Simulation summary

r²SCAN run on Gd2Mo2O7 [Fd-3m] finished: unit cell volume (88 atoms) = 1109 Å³
SOGGA11 run on W2RuAg [Cmmm] finished: unit cell volume (8 atoms) = 124.7 Å³, volume per atom = 15.59 Å³
EAM (force field) run on Co5Pt4Ni [P3m1] finished: unit cell volume (Z = 1) = 125.6 Å³
DFT-LDA run on full-Heusler Ru2VSi finished: unit cell volume (Z = 4) = 198.1 Å³
r²SCAN+D3(BJ) run on BiSb3S2Se4 [Pm] finished: unit cell volume = 271.3 Å³, number of formula units Z = 1
r²SCAN run on Y2Sc4SiS5 [Cmmm] finished: unit cell volume (Z = 2) = 469.7 Å³
WC run on C40 titanium disilicide [P6_222] finished: unit cell volume = 125.7 Å³, number of atoms in the cell = 9
r²SCAN run on Y3Al4Ge2 [P-62m] finished: unit cell volume = 182.3 Å³, number of formula units Z = 1, volume per atom = 20.25 Å³
PET-OMat-S (machine-learned potential) run on PtCo2NiSi4 [Pm] finished: unit cell volume (Z = 1) = 102.2 Å³
HSE06+D3 run on InGa3TeSe2S [Pm] finished: unit cell volume = 428.3 Å³, number of formula units Z = 2
HSE06+D3 run on Hf2Sn3S2Se8 [P3m1] finished: unit cell volume (15 atoms) = 384.5 Å³, volume per atom = 25.64 Å³
r²SCAN run on Ba3Ho4O9 [R3] finished: unit cell volume (hexagonal axes) = 805.0 Å³, number of atoms in the cell = 48